- B5H9 (space group I4mm): DD-RSH-CAM theoretical band-gap energy 8.61 eV
- monoclinic K2CaIBr3 (space group Cm, no. 8), uniaxial strain ∥ [010]: +3%, transverse dimensions constant: MS0 theoretical band-gap energy 4.43 eV